| compound | space group | case | method | remark | result |
|---|---|---|---|---|---|
| Co2 Ge1 N1 Sr1 | Cmcm | - | DFT-r2SCAN | - | worst-axis resistivity scaling figure of merit ρ_0 × λ 31.2 ×10⁻¹⁶ Ω m² |
| barium monoferrite (BaFe2S4) | - | - | DFT-r2SCAN | - | percentage change in lattice constant a for a volume change of 1% 0.35; per cent change in c-axis length for a unit-cell volume change of 1 per cent 0.30 |
| O4 Sr1 Y2 | Pnma | Sr vacancy (V_Sr), at the allowed chemical potentials that minimize its formation energy | r2SCAN with HSE06 band edges | further charges may be stable | defect formation energy at the valence band maximum (q = +2) 2.94 eV; defect formation energy at the valence band maximum (q = 0) 3.79 eV; defect formation energy at the valence band maximum (q = -1) 4.29 eV; defect formation energy at the valence band maximum (q = -2) 5.22 eV |
| Cs2 Sn1 Te4 Zn1 | C2/c | temperature: 300 | Boltzmann equation in PET-MAD, on a structure that the potential relaxed and DFT didn't | - | proportion of lattice thermal conductivity due to interband phonon tunnelling at 300 K (Boltzmann transport, machine-learned interatomic potential) 39.56 %; relative contribution of four-phonon processes to the scattering of heat-carrying modes at 300 K, from the Boltzmann transport equation with a machine-learned potential 14.2 %; phonon mean free path at 50% cumulative lattice thermal conductivity at 300 K (BTE, machine-learning potential) 12.4 nm; MLIP lattice thermal conductivity in the a direction at 300 K from the phonon BTE 0.31 W/(m·K); κ_L along b at 300 K (BTE, MLIP) 0.30 W/(m·K); lattice contribution to the c-axis thermal conductivity at 300 K from Boltzmann transport theory with a machine learning potential (MLP) 0.18 W/(m·K) |